Simulation summary

Crystal; Space group; Case; Method; Result
Sr4SbAsO; I4mm, tetragonal; lanthanum substitutional on strontium (La_Sr), Wyckoff site 4b, x = 0, y = 0.5, z = 0.16, growth conditions minimizing the defect formation energy; r2SCAN+rVV10 with HSE06 band edges; "defect formation energy of the +1 charge state for EF at the valence band edge -1.24 eV; defect formation energy of the 0 charge state for EF at the valence band edge 0.49 eV"
C8H7Co2O6P; Cc; -; r2SCAN+rVV10; "distance between the nearest hydrogen and oxygen atoms 0.97 Å; distance between the nearest hydrogen and carbon atoms 1.08 Å; distance between the nearest carbon and oxygen atoms 1.25 Å; shortest C–C distance 1.38 Å; distance between the nearest phosphorus and oxygen atoms 1.52 Å; distance between the nearest cobalt and oxygen atoms 1.98 Å"